Computed values

Task: estimate the r2SCAN+U result for NiGaO<sub>5</sub>As (C2/c).
Answer: largest atomic moment 1.70 μB, magnetisation 0.00 T and lead of parallel spins over the best other order -0.7 meV per magnetic atom

Experimentally, TlMnCl3 (phase not stated) has an ordered moment of 4.7 μB (for Mn, 77 K).
Q: What does DFT-PBE give for cubic perovskite TlMnCl3 (Pm-3m)?
A: The largest atomic moment is 4.26 μB, the magnetisation is 0.00 T and the lead of parallel spins over the best other order is -107 meV per magnetic atom.

Q: What does DFT-r2SCAN give for GdO(OH) (gadolinium oxyhydroxide) (P2<sub>1</sub>/m)?
A: The largest atomic moment is 6.86 μB, the magnetisation is 0.00 T and the lead of parallel spins over the best other order is -5 meV per magnetic atom.

Q: What does r2SCAN+U give for VO (vanadium monoxide) (Cm)?
A: The largest atomic moment is 2.14 μB.

Task: estimate the DFT-r2SCAN result for AlZnTi (Imma) (remark: the magnetic order is undecided).
Answer: largest atomic moment 0.69 μB, magnetisation 0.00 T, size of the spin polarisation at Fermi level 0.0 % and lead of parallel spins over the best other order -4 meV per magnetic atom

Task: estimate the DFT-r2SCAN result for Mg2ScRuO6 (P1).
Answer: largest atomic moment 1.58 μB and lead of parallel spins over the best other order -17 meV per magnetic atom

Task: estimate the DFT-r2SCAN result for Cs<sub>2</sub>CuBr<sub>4</sub> (cesium tetrabromocuprate) (Pnma).
Answer: largest atomic moment 0.51 μB, magnetisation 0.00 T and lead of parallel spins over the best other order -2 meV per magnetic atom

Task: estimate the r2SCAN+rVV10 result for Ni<sub>3</sub>KSe<sub>6</sub> (P-31m) (remark: the magnetic order is undecided).
Answer: largest atomic moment 0.33 μB, magnetisation 0.05 T, size of the spin polarisation at Fermi level 97 % and lead of parallel spins over the best other order 2 meV per magnetic atom

Task: estimate the DFT-r2SCAN result for CuNi<sub>4</sub>La (P-6m2).
Answer: largest atomic moment 0.34 μB, magnetisation 0.14 T, size of the spin polarisation at Fermi level 55 % and lead of parallel spins over the best other order 14 meV per magnetic atom

Task: estimate the DFT-r2SCAN result for Eu3Pt2 (R-3).
Answer: largest atomic moment 6.82 μB, magnetisation 1.85 T, size of the spin polarisation at Fermi level 44 % and lead of parallel spins over the best other order 13 meV per magnetic atom

Task: estimate the DFT-r2SCAN result for La2EuO3I3 (Pmmn) (remark: the magnetic order is undecided).
Answer: largest atomic moment 6.08 μB, magnetisation 0.29 T and lead of parallel spins over the best other order 0.0 meV per magnetic atom

Task: estimate the DFT-PBE result for VCsS<sub>2</sub> (I-42d).
Answer: largest atomic moment 1.62 μB, magnetisation 0.19 T, size of the spin polarisation at Fermi level 100 % and lead of parallel spins over the best other order 53 meV per magnetic atom

Task: estimate the r2SCAN+rVV10 result for Mn<sub>2</sub>TaK<sub>3</sub>P<sub>4</sub> (Cm).
Answer: largest atomic moment 3.99 μB, magnetisation 0.00 T and lead of parallel spins over the best other order -117 meV per magnetic atom

Task: estimate the r2SCAN+U result for K2NaCrF6 (Fm-3m) (remark: the magnetic order is undecided).
Answer: largest atomic moment 2.40 μB, magnetisation 0.25 T and lead of parallel spins over the best other order 0.0 meV per magnetic atom

Task: estimate the DFT-r2SCAN result for NaTiCl4 (Fmmm).
Answer: largest atomic moment 0.79 μB, magnetisation 0.00 T and lead of parallel spins over the best other order -14 meV per magnetic atom

Task: estimate the DFT-r2SCAN result for Co<sub>8</sub>H (P-3m1).
Answer: largest atomic moment 1.98 μB, magnetisation 1.87 T, size of the spin polarisation at Fermi level 66 % and lead of parallel spins over the best other order 140 meV per magnetic atom

Task: estimate the DFT-r2SCAN result for Fe<sub>5</sub>Na<sub>3</sub>O<sub>8</sub> (P1).
Answer: largest atomic moment 3.53 μB, magnetisation 0.17 T and lead of parallel spins over the best other order -257.5 meV per magnetic atom

Task: estimate the DFT-PBE result for ZrFeSb (F-43m).
Answer: largest atomic moment 1.19 μB, magnetisation 0.20 T, size of the spin polarisation at Fermi level 100 % and lead of parallel spins over the best other order 36 meV per magnetic atom

Task: estimate the DFT-r2SCAN result for Al<sub>2</sub>IrEu (Cmcm).
Answer: largest atomic moment 6.73 μB, magnetisation 0.00 T, size of the spin polarisation at Fermi level 0.0 % and lead of parallel spins over the best other order -17 meV per magnetic atom

Q: What does DFT-r2SCAN give for K2NaGdF6 (Fm-3m)?
A: The largest atomic moment is 6.82 μB, the magnetisation is 0.48 T and the lead of parallel spins over the best other order is 0.0 meV per magnetic atom.

Task: estimate the r2SCAN+U result for FeAg<sub>2</sub>Cl<sub>4</sub> (I-42m) (remark: the magnetic order is undecided).
Answer: largest atomic moment 3.51 μB, magnetisation 0.24 T and lead of parallel spins over the best other order 0.0 meV per magnetic atom

Task: estimate the DFT-r2SCAN result for ZnMnBa<sub>2</sub>Sb<sub>2</sub>F<sub>2</sub> (P-4m2).
Answer: largest atomic moment 4.16 μB, magnetisation 0.00 T and lead of parallel spins over the best other order -151 meV per magnetic atom

Task: estimate the DFT-r2SCAN result for ReGdB<sub>2</sub> (Pnma).
Answer: largest atomic moment 6.98 μB, magnetisation 1.59 T, size of the spin polarisation at Fermi level 26 % and lead of parallel spins over the best other order 7 meV per magnetic atom

Q: What does r2SCAN+rVV10 give for FeOBr (iron oxybromide) (Pmmn)?
A: The largest atomic moment is 3.70 μB, the magnetisation is 0.00 T and the lead of parallel spins over the best other order is -177 meV per magnetic atom.